{"compound": "orthorhombic TaWMo", "space_group": "Fmm2", "method": "GGA-PBE", "unit cell volume [Å³]": 199.0, "number of formula units Z": 4}
{"compound": "orthorhombic Hf2ZrPd3", "space_group": "Cmmm", "method": "r2SCAN meta-GGA", "volume of the unit cell (Z = 2) [Å³]": 220.2, "volume per atom [Å³]": 18.35}
{"compound": "LaBiSc2O6", "space_group": "P-3m1", "method": "DFT-LDA", "volume of the conventional unit cell (Z = 1) [Å³]": 142.1}
{"compound": "monoclinic vanadium(IV) oxide", "space_group": "P21/c", "method": "r2SCAN+U", "conventional cell volume (12 atoms) [Å³]": 132.5}
{"compound": "rhombohedral CaMgAsCl", "space_group": "R-3m", "method": "HSE06+D3", "unit-cell volume (hexagonal axes, 24 atoms) [Å³]": 594.9}
{"compound": "orthorhombic MgB2C2", "space_group": "Pnnm", "method": "HSE06 hybrid DFT", "unit cell volume (Z = 2) [Å³]": 91.80}
{"compound": "monoclinic magnesium metagermanate", "space_group": "P21/m", "method": "r2SCAN+rVV10", "unit cell volume [Å³]": 118.7, "number of atoms in the cell": 10, "volume per atom [Å³]": 11.87}
{"compound": "orthorhombic AlRuGa", "space_group": "Cmcm", "method": "r2SCAN meta-GGA", "cell volume [Å³]": 165.7, "number of formula units Z": 4}
{"compound": "tetragonal Sr3Hf2S7", "space_group": "I4/mmm", "method": "PET-OMat-S (machine-learned potential)", "unit cell volume [Å³]": 608.2, "number of formula units Z": 2}
{"compound": "orthorhombic Ru2TaVO8", "space_group": "Imm2", "method": "r2SCAN meta-GGA", "conventional cell volume (24 atoms) [Å³]": 253.1, "volume per atom [Å³]": 10.55}
{"compound": "hexagonal magnesium silicon nitride", "space_group": "P-6m2", "method": "GGA-PBEsol", "cell volume V (4 atoms) [Å³]": 39.20}
{"compound": "tetragonal Cu8Co", "space_group": "I4/mmm", "method": "PET-OMat-S (machine-learned potential)", "volume of the conventional unit cell [Å³]": 211.5, "number of formula units Z": 2}
{"compound": "tetragonal WPt4Ag3", "space_group": "I4/mmm", "method": "GGA-PBEsol", "volume of the conventional unit cell (16 atoms) [Å³]": 249.8, "volume per atom [Å³]": 15.61}
{"compound": "rhombohedral NaAu3Tl2As2", "space_group": "R3m", "method": "r2SCAN+rVV10", "unit cell volume (hexagonal axes, 24 atoms) [Å³]": 575.5}
{"compound": "orthorhombic Hg4MgSe2Te3", "space_group": "Imm2", "method": "GGA-PBEsol", "cell volume V (20 atoms) [Å³]": 634.4}
{"compound": "tetragonal Ba2MgGa7", "space_group": "P-4m2", "method": "r2SCAN meta-GGA", "volume of the unit cell (Z = 1) [Å³]": 229.7, "volume per atom [Å³]": 22.97}
{"compound": "CdSe", "space_group": "R3m", "method": "SevenNet-l3i5 (machine-learned potential)", "volume of the unit cell (hexagonal axes, Z = 15) [Å³]": 899.1, "volume per atom [Å³]": 29.97}
{"compound": "tetragonal TiFe2Ga", "space_group": "P4/mmm", "method": "PET-OMat-S (machine-learned potential)", "conventional cell volume (Z = 1) [Å³]": 50.18}
{"compound": "Pd8Ag", "space_group": "I4/mmm", "method": "r2SCAN meta-GGA", "volume of the unit cell (Z = 2) [Å³]": 273.2, "volume per atom [Å³]": 15.18}
{"compound": "orthorhombic Hf2Ti2CN3", "space_group": "Pmmm", "method": "OFR2", "volume of the unit cell [Å³]": 85.66, "number of atoms in the cell": 8}
{"compound": "orthorhombic KTiO2(OH)", "space_group": "Pmma", "method": "r2SCAN meta-GGA", "unit cell volume (12 atoms) [Å³]": 127.7}
{"compound": "hexagonal GaBi5", "space_group": "P-62m", "method": "MACE-MPA-0 (machine-learned potential)", "unit-cell volume [Å³]": 181.3, "number of formula units Z": 1, "volume per atom [Å³]": 30.22}
{"compound": "monoclinic Sc4PbAsTe2", "space_group": "P2/m", "method": "r2SCAN meta-GGA", "cell volume V (8 atoms) [Å³]": 196.6}
{"compound": "trigonal In3P2As", "space_group": "P3m1", "method": "MACE-MPA-0 (machine-learned potential)", "cell volume V (6 atoms) [Å³]": 165.8, "volume per atom [Å³]": 27.63}